Q: What does r2SCAN+rVV10 give for CsHfS$_3$ (space group #15)?
A: The calculated least direct gap is 2.07 eV and the calculated band gap with spin-orbit coupling is 1.95 eV.

Task: estimate the r2SCAN result for Rh$_5$Si$_3$ (space group #55) (remark: metallic, and in good metals electrons carry most of the heat).
Answer: bulk over shear modulus 2.56, longitudinal sound speed 5.81 km/s, transverse sound speed 2.94 km/s, mean sound speed 3.30 km/s, Debye temperature 415 K and minimum lattice thermal conductivity 1.2 W/(m K)

Task: estimate the r2SCAN+rVV10 result for BaSn2As2 (space group R-3m).
Answer: interband ε2 (3 eV) 26 and interband ε2 (5 eV) 5.7

Q: What does r2SCAN give for GdAuZn$_2$ (space group #63)?
A: The volume is 19.1 Å³/atom.

Q: What does r2SCAN+rVV10 give for I-4 Ni3P(100) on C2/c Li3TaO4(001)?
A: The shortest distance across is 1.89 Å and the interface dipole is 0.977 eV.

Task: estimate the r2SCAN result for a (10$\bar{1}$1) slab of CsNa$_2$Bi (space group #164) (8.9 Å thick layer).
Answer: calculated band gap 0.39 eV

Q: What does r2SCAN give for a neutral N vacancy in Ca2InBiN (space group P4/mmm) (30-atom cell)?
A: The mean outward shift of the defect site's first shell of neighbours is 0.059 Å and the largest shift of a host atom is 0.220 Å.

Q: What does HSE06 give for Sr$_2$NiPtO$_6$ (space group #14)?
A: The sizes of the largest moments within atomic spheres (Ni) is 1.75 μB, the sizes of the largest moments within atomic spheres (Pt) is 0.69 μB and the sizes of the largest moments within atomic spheres (O) is 0.22 μB.

Q: What does r2SCAN linear response give for KFeO2 (space group R3) (transition: Néel)?
A: The Curie-Weiss temperature by linear response is -1567 K.

Q: What does r2SCAN give for SrPd$_2$Sn (space group #166)?
A: The interband ε2 (3 eV) is 5.2 and the interband ε2 (5 eV) is 4.9.

Q: What does HSE06 give for K$_6$CuSi$_2$O$_8$ (space group #2)?
A: The sizes of the largest moments within atomic spheres (Cu) is 0.68 μB.

Q: What does PBEsol give for ZrCo4Cu (space group F-43m)?
A: The density of states within about 0.4 eV of the Fermi level is 1.222 states/eV per atom, the spin polarisation near the Fermi level is -56.16 %, the shear modulus (Hill average) is 70.69 GPa, the Young's modulus (Hill average) is 188.3 GPa, the elastic constant C11 is 267.5 GPa and the elastic constant C12 is 146.1 GPa.

Q: What does PET-MAD-S 1.6 (machine-learned potential) give for HfPtAgCu (space group #119)?
A: The volume is 15.9 Å³/atom.

Q: What does r2SCAN give for SrNi$_2$Sn (space group #51)?
A: The mean Bader charge (Sr) is 1.32 e, the mean Bader charge (Ni) is -0.37 e and the mean Bader charge (Sn) is -0.57 e.

Task: estimate the HSE06 result for ScZrNS (space group #160).
Answer: calculated band gap 0.00 eV

Q: What does r2SCAN give for Sc2Au2Sn (space group P4/mbm)?
A: The electrons per atom (filled shells, Sn 5p) is 3.1 and the band centre from the Fermi level (filled shells, Sn 5p) is -3.16 eV.

Q: What does HSE06 give for the (101) surface of Pt2Ni3Al5 (space group P4/mmm) (11.6 Å film)?
A: The work function is 4.32 eV.

Q: What does r2SCAN give for VMoN$_2$ (space group #194)?
A: The largest spin moment within a sphere is 1.22 μB.

Q: What does HSE06 give for Cs$_3$GdO$_3$ (space group #12)?
A: The calculated band gap is 3.52 eV.

Task: estimate the r2SCAN result for Pr2Co5B2 (space group Cmcm).
Answer: mean Bader basin volume (Pr) 17.9 Å³, mean Bader basin volume (Co) 13.0 Å³ and mean Bader basin volume (B) 8.6 Å³

Task: estimate the r2SCAN result for Y$_3$RhGa$_3$Si$_2$ (space group #189).
Answer: shear modulus 69.7 GPa, Young's modulus 170 GPa, Poisson ratio 0.22, density 6.14 g/cm³, hydrostatic bulk modulus 101 GPa and universal anisotropy index 0.33

Task: estimate the r2SCAN result for RhPd$_2$Zn$_5$ (space group #139).
Answer: unscreened plasma energy of free electrons 5.56 eV, lowest plasmon 13.69 eV, plasmonic quality −ε1/ε2 at 633 nm 0.64, sunlight absorbed by an opaque piece 36 %, daylight through a 10 nm film 35 % and width of hyperbolic range 0.00 eV

Task: estimate the r2SCAN result for MoRh$_6$Pt (space group #123).
Answer: absorption of a small sphere in water (400 to 700 nm) 6.9 μm²/μm³ and absorption of a small sphere in water (700 to 1350 nm) 2.0 μm²/μm³

Task: estimate the r2SCAN result for Rh$_5$Ir$_4$Zn (space group #123).
Answer: plasma frequency 6.83 eV, rms Fermi velocity 4.89 ×10⁵ m/s, resistivity times mean free path 5.64 ×10⁻¹⁶ Ω m², lowest plasma frequency 4.90 eV, highest plasma frequency 7.62 eV and resistivity times mean free path along best axis 4.61 ×10⁻¹⁶ Ω m²

Task: estimate the MS0 result for MgCu$_2$SiTe$_3$Se (space group #8).
Answer: formation energy -0.34 eV/atom

Q: What does r2SCAN give for Pd$_2$ZnAl (space group #123)?
A: The permittivity at 633 nm (ε1) is -9.2 and the permittivity at 633 nm (ε2) is 3.6.

Q: What does r2SCAN+U give for double perovskite Ba2NiMoO6 (space group Fm-3m)?
A: The bulk over shear modulus is 1.87, the longitudinal sound speed is 6.08 km/s, the transverse sound speed is 3.40 km/s, the mean sound speed is 3.78 km/s, the Debye temperature is 477 K and the minimum lattice thermal conductivity is 1.3 W/(m K).

Task: estimate the r2SCAN with HSE06 band edges result for $\mathrm{N_{O}}$ in Mg$_3$ZnO$_4$ (space group #8) (Wyck. 2a, frac. coords. 0.3 0 0.3, most defect-favoring growth limit).
Answer: formation energy with Fermi level at valence band top (charge +2) 1.81 eV, formation energy with Fermi level at valence band top (charge 0) 2.92 eV and formation energy with Fermi level at valence band top (charge -1) 5.44 eV

Q: What does r2SCAN give for Ta$_5$Mo$_4$Fe (space group #123)?
A: The formation energy is -0.16 eV/atom.

Task: estimate the vdW-DF2 result for rock-salt HfC (space group Fm-3m).
Answer: volume 13.2 Å³/atom

Q: What does r2SCAN give for Cr$_5$P$_3$ (space group #140)?
A: The electrons per atom (filled shells, Cr 3d) is 5.3, the band centre from the Fermi level (filled shells, Cr 3d) is -2.42 eV, the electrons per atom (filled shells, P 3p) is 3.6 and the band centre from the Fermi level (filled shells, P 3p) is -5.34 eV.

Q: What does r2SCAN+rVV10 give for Rb4PdSbCl12 (space group P4/mmm)?
A: The field gradient Vzz (Rb) is -0.53 ×10²¹ V/m², the field gradient's asymmetry (Rb) is 0.73, the quadrupole coupling size (Rb) is 1.72 MHz, the highest NQR line (Rb) is 0.932 MHz, the field gradient Vzz (Sb) is 1.08 ×10²¹ V/m² and the field gradient's asymmetry (Sb) is 0.00.